Calculated properties

- Ca3SiH2 in Cmcm: r²SCAN average net Bader charge per Ca atom 1.38 e, average net Bader charge per Si atom -2.57 e, average net Bader charge per H atom -0.78 e
- beta-silicon triboride: r²SCAN average net Bader charge per Si atom 1.09 e, average net Bader charge per B atom -0.36 e
- Ni9VMg2 in P4/mmm: r²SCAN average net Bader charge per Mg atom 1.59 e, average net Bader charge per V atom 1.16 e, average net Bader charge per Ni atom -0.48 e
- TiZr4Mg2 in Cmmm: r²SCAN average net Bader charge per Mg atom 0.37 e, average net Bader charge per Zr atom -0.19 e, average net Bader charge per Ti atom 0.01 e
- Ga7AgEu2 in P-4m2: r²SCAN average net Bader charge per Eu atom 1.32 e, average net Bader charge per Ag atom -0.53 e, average net Bader charge per Ga atom -0.30 e
- (NH4)2Cd3(SO4)3(OH)2·2H2O in Cmc21: r²SCAN+rVV10 average net Bader charge per N atom -1.15 e, average net Bader charge per H atom 0.56 e, average net Bader charge per Cd atom 1.42 e, average net Bader charge per S atom 4.06 e, average net Bader charge per O atom -1.37 e
- Rh3Ni4 in I4/mmm: r²SCAN average net Bader charge per Ni atom 0.09 e, average net Bader charge per Rh atom -0.12 e
- Bi3PtO7 in C2221: r²SCAN average net Bader charge per Bi atom 2.03 e, average net Bader charge per Pt atom 1.72 e, average net Bader charge per O atom -1.11 e